boron monophosphide (BP) [No. 136] by r2SCAN -> volume of the unit cell 98.21 Å³, number of atoms in the cell 8
Pd2S3 [Pmmn] by r2SCAN+rVV10 -> volume of the unit cell 212.0 Å³, number of atoms in the cell 10
ZrTaTi2Si4 [No. 47] by PET-OMAD-S (machine-learned potential) -> volume of the unit cell (Z = 1) 122.8 Å³, volume per atom 15.35 Å³
Ag16Hg8PdGe8S31 [No. 1] by r2SCANh -> volume of the unit cell (64 atoms) 1466 Å³
Al6N3P2As [No. 25] by r2SCAN -> volume of the unit cell 148.9 Å³, number of atoms in the cell 12
MnTiO3 [Pnma] by r2SCAN -> volume of the unit cell 204.4 Å³, number of formula units Z 4
FeNiP [No. 189] by r2SCAN -> volume of the unit cell 101.2 Å³, number of formula units Z 3
Ni3AlS4 [No. 121] by r2SCAN -> volume of the unit cell (Z = 2) 264.5 Å³, volume per atom 16.53 Å³
BaCu2Al2 [I4/mmm] by r2SCAN -> volume of the unit cell 216.1 Å³, number of formula units Z 2
sodium cobalt orthosilicate (Na2CoSiO4) [No. 12] by PBE -> volume of the unit cell (16 atoms) 158.6 Å³
kesterite Ag2FeSnS4 by r2SCAN -> volume of the unit cell (16 atoms) 367.2 Å³
Ga4P2AsSb [No. 160] by PBE -> volume of the unit cell (hexagonal axes) 569.9 Å³, number of formula units Z 3
ZnPu2F8 [No. 12] by r2SCAN+U -> volume of the unit cell (22 atoms) 322.7 Å³
MgCrO4 [Cmcm] by r2SCAN -> volume of the unit cell 289.4 Å³, number of formula units Z 4, volume per atom 12.06 Å³
elemental fluorine (F) [No. 64] by HSE06+D3 (remark: doubtful: two programs disagree under rVV10) -> volume of the unit cell 124.5 Å³, number of atoms in the cell 8
nickel monoaluminide (NiAl) [No. 198] by r2SCAN -> volume of the unit cell (Z = 4) 95.94 Å³